DFT results

- cubic BN in Fm-3m: MACE-MPA-0 (machine-learned potential) cell volume V (8 atoms) 42.46 Å³
- monoclinic Sn2GeSi in Pm: GGA-PBE cell volume V (16 atoms) 459.6 Å³
- rhombohedral Sb2Se3 in R-3m: LDA cell volume V (hexagonal axes, Z = 3) 378.5 Å³
- monoclinic MgSnSb2O8 in C2/m: r²SCAN cell volume V (Z = 2) 323.2 Å³, volume per atom 13.47 Å³
- orthorhombic CeCmBr6 in Amm2: r2SCAN+rVV10 cell volume V (16 atoms) 476.2 Å³, volume per atom 29.76 Å³
- MgTaO3 in R32: r²SCAN cell volume V (hexagonal axes) 327.3 Å³, number of formula units Z 6
- trigonal CsLaCu2P2 in P-3m1: r²SCAN cell volume V 140.6 Å³, number of atoms in the cell 6
- hexagonal MgPdO3 in P6_322: r2SCAN+D3(BJ) cell volume V (Z = 2) 110.0 Å³
- cubic TiBi in P2_13: GGA-PBEsol cell volume V 167.6 Å³, number of formula units Z 4, volume per atom 20.95 Å³
- SrNi2F6 in P-31m: r2SCAN+rVV10 cell volume V 122.7 Å³, number of formula units Z 1
- tetragonal MgZn5As4 in P-42m: GGA-PBE cell volume V 215.1 Å³, number of atoms in the cell 10
- tetragonal Ga2SbSe in I4_1/amd: r2SCAN+rVV10 cell volume V (Z = 4) 347.8 Å³
- OF2 in Pnma: vdW-DF3-opt2 cell volume V (12 atoms) 165.4 Å³
- trigonal CdZn7O8 in P3m1: PET-MAD-S 1.6+D3(BJ) (machine-learned potential) cell volume V 194.6 Å³, number of atoms in the cell 16
- Co3AgNi4 in P4/mmm: r²SCAN cell volume V 91.87 Å³, number of atoms in the cell 8
- cubic LaPdSn in F-43m: r2SCAN+rVV10 cell volume V (12 atoms) 319.2 Å³, volume per atom 26.60 Å³
- monoclinic HgZn2Te3 in Cc: HSE06 cell volume V (Z = 4) 742.1 Å³
- tetragonal MgIn2SnN4 in I-42m: PET-OMat-S (machine-learned potential) cell volume V (16 atoms) 243.5 Å³, volume per atom 15.22 Å³
- MoFeAl6 in C2/m: GGA-PBEsol cell volume V (Z = 2) 226.3 Å³, volume per atom 14.14 Å³
- zinc-blende BeS: GGA-PBEsol cell volume V (Z = 4) 113.3 Å³, volume per atom 14.16 Å³
- monoclinic Sn6Te3SeS2 in C2/m: r2SCAN+rVV10 cell volume V 676.1 Å³, number of formula units Z 2
- orthorhombic SrCa2Zn in Pnma: r²SCAN cell volume V 596.0 Å³, number of formula units Z 4, volume per atom 37.25 Å³
- tetragonal HfCrAg in P4/nmm: r²SCAN cell volume V 99.60 Å³, number of atoms in the cell 6
- Ga2AlNSb2 in Imm2: LDA cell volume V 246.5 Å³, number of formula units Z 2, volume per atom 20.54 Å³